Simulation summary

hexagonal MnY₆Te₂ (P6̄2m), j: 0.95, double counting: fixed, bands: r2scan, kelvin: 600 | r2SCAN+DMFT at 600 K with J = 0.95 eV and a fixed double counting, paramagnetic | paramagnet's gap by DMFT 0.0 eV | paramagnet's largest lasting local moment along one axis by DMFT 2.69 μB | largest instantaneous local moment along one axis by DMFT 3.20 μB
AuSn5P4 (I4/mmm), (100) surface, 7.8 Å film | r2SCAN+SOC (remark: doubtful: it includes the strain energy of another functional's geometry) | surface energy 0.50 J/m2
trigonal Mo₂W₂S₇Se (P3m1), +1.5% (0001) biaxial strain | GFN1-xTB (tight binding) (remark: doubtful: it relaxed to a cell whose proportions differ from the given one's by over 8%) | lowest optical phonon at the zone centre (negative if imaginary) 14.06 cm⁻¹
triclinic BaAl₂P₄O₁₄ (P1̄), negative charge carriers (e⁻) | r2SCAN + SOC | highest power factor over relaxation time (300 K) 3.2 ×10¹⁰ W/(m K² s) | highest power factor over relaxation time (600 K) 8.0 ×10¹⁰ W/(m K² s) | highest power factor over relaxation time (900 K) 12 ×10¹⁰ W/(m K² s)
BaMnSi2S6 (C2/c) | DFT (r2SCAN) | nearest neighbours (Si–S) 2.08 Å | nearest neighbours (Mn–S) 2.56 Å | nearest neighbours (Ba–S) 3.13 Å
LaPtZn2 (R3m) | MACE-MPA-0 (machine-learned potential) (remark: without LO-TO splitting) | highest zone-center phonon 192 cm-1
largely disordered AlPd/amorphous ZrO₂ interface, with 2 O/nm² at the interface | r2SCAN with HSE06 band edges (remark: a learned potential made the glass; doubtful) | hole barrier 3.958 eV
orthorhombic AuPt₂Ti (Pmmn) | DFT (r2SCAN) | formation energy -0.72 eV/atom